We ran DFT (r2SCAN) on LaZrPd4Al2 (space group P-6m2) and found that its quadrupole coupling size (Zr) is 25.9 MHz, its highest NQR line (Zr) is 7.76 MHz, its field gradient Vzz (Al) is 3.54 ×10²¹ V/m², its field gradient's asymmetry (Al) is 0.00, its quadrupole coupling size (Al) is 12.5 MHz and its highest NQR line (Al) is 3.76 MHz.
When NaGaThCl6 (space group P42nm, #102) is calculated with r²SCAN+rVV10, the quadrupole coupling size (Ga) is 2.94 MHz, the highest NQR line (Ga) is 1.55 MHz, the field gradient Vzz (Th) is -10.8 ×10²¹ V/m², the field gradient's asymmetry (Th) is 0.98, the quadrupole coupling size (Th) is 816 MHz and the highest NQR line (Th) is 216 MHz.
When LaNi2GaP (space group P4/nmm, #129) is calculated with DFT (r2SCAN), the quadrupole coupling size (Ga) is 13.9 MHz, the highest NQR line (Ga) is 6.94 MHz, the field gradient Vzz (P) is 1.09 ×10²¹ V/m² and the field gradient's asymmetry (P) is 0.00.
When CeMgI6 (space group P-31m, #162) is calculated with r²SCAN+rVV10, the quadrupole coupling size (I) is 288 MHz and the highest NQR line (I) is 79.6 MHz.